Computed values

HfCoRuIn (F-43m) was studied in r²SCAN, where its interband ε2 (3 eV) equals 16 and its interband ε2 (5 eV) equals 11.